First-principles data

Task: estimate the r2SCAN result for monoclinic CaRuY<sub>3</sub> in C2/m.
Answer: Ca atomic magnetic moment μ(Ca) 0.10 μ_B

Q: What does r²SCAN+U give for monoclinic CrFeO<sub>5</sub>Y in P2<sub>1</sub>/c?
A: The Fe atomic magnetic moment μ(Fe) is 3.82 μ_B and the Cr atomic magnetic moment μ(Cr) is -1.62 μ_B.

Task: estimate the r²SCAN+U result for rhombohedral B<sub>2</sub>FeNiO<sub>6</sub> in R-3.
Answer: Ni atomic magnetic moment μ(Ni) 1.52 μ_B and Fe atomic magnetic moment μ(Fe) 3.93 μ_B

Task: estimate the r2SCAN result for Ca5InAl2 in I4/mcm.
Answer: In atomic magnetic moment μ(In) -0.06 μ_B

Q: What does r2SCAN give for Y2NiPt2 in Immm?
A: The Ni atomic magnetic moment μ(Ni) is 0.39 μ_B and the Pt atomic magnetic moment μ(Pt) is 0.03 μ_B.

Task: estimate the r²SCAN+rVV10 result for monoclinic CrRb<sub>2</sub>S<sub>6</sub>U<sub>2</sub> in C2/m.
Answer: Cr atomic magnetic moment μ(Cr) 3.34 μ_B and U atomic magnetic moment μ(U) 2.00 μ_B

Task: estimate the r2SCAN result for cubic AlCoMnPd in F-43m.
Answer: Mn atomic magnetic moment μ(Mn) 3.63 μ_B, Co atomic magnetic moment μ(Co) 1.44 μ_B, Pd atomic magnetic moment μ(Pd) 0.25 μ_B and Al atomic magnetic moment μ(Al) -0.09 μ_B

Task: estimate the r²SCAN+rVV10 result for tetragonal Br<sub>2</sub>Cl<sub>4</sub>IrRb<sub>2</sub> in I4/mmm.
Answer: Ir atomic magnetic moment μ(Ir) 0.50 μ_B, Br atomic magnetic moment μ(Br) 0.07 μ_B and Cl atomic magnetic moment μ(Cl) 0.03 μ_B

Task: estimate the r²SCAN+rVV10 result for monoclinic Ca<sub>2</sub>Cs<sub>3</sub>NpS<sub>6</sub> in C2/m.
Answer: Np atomic magnetic moment μ(Np) 2.39 μ_B

Task: estimate the r²SCAN+U result for trigonal Cd<sub>2</sub>F<sub>9</sub>Tl<sub>3</sub>V in P-3m1.
Answer: V atomic magnetic moment μ(V) 2.27 μ_B

Q: What does r2SCAN give for orthorhombic CrGeV in Pnma?
A: The V atomic magnetic moment μ(V) is -1.69 μ_B, the Cr atomic magnetic moment μ(Cr) is 2.75 μ_B and the Ge atomic magnetic moment μ(Ge) is -0.05 μ_B.

Q: What does r2SCAN give for monoclinic La<sub>2</sub>Ni<sub>2</sub>Y<sub>3</sub> in C2/m?
A: The La atomic magnetic moment μ(La) is 0.08 μ_B and the Ni atomic magnetic moment μ(Ni) is 0.04 μ_B.

Task: estimate the r2SCAN result for tetragonal MnNbNi<sub>14</sub> in P4/mmm.
Answer: Nb atomic magnetic moment μ(Nb) -0.20 μ_B and Mn atomic magnetic moment μ(Mn) 3.65 μ_B

Task: estimate the r2SCAN result for cubic CoRhTi<sub>2</sub> in Fm-3m.
Answer: Co atomic magnetic moment μ(Co) 1.56 μ_B and Rh atomic magnetic moment μ(Rh) 0.29 μ_B

Q: What does r²SCAN+rVV10 give for monoclinic C<sub>4</sub>H<sub>6</sub>Cl<sub>2</sub>CuN<sub>2</sub>O<sub>2</sub> in Pc?
A: The Cu atomic magnetic moment μ(Cu) is 0.62 μ_B.

Q: What does r²SCAN+U give for K2MnNb6Cl18 in R-3?
A: The Mn atomic magnetic moment μ(Mn) is 4.55 μ_B.